First-principles data

According to PBEsol, V3Te4 (space group R-3) has a unit cell volume (hexagonal axes) of 968.0 Å³, a number of formula units Z of 6 and a volume per atom of 23.05 Å³.
At the MACE-MPA-0 (machine-learned potential) level, Pb2SnSe3 (space group Pmmm) shows a unit cell volume (Z = 2) of 314.5 Å³.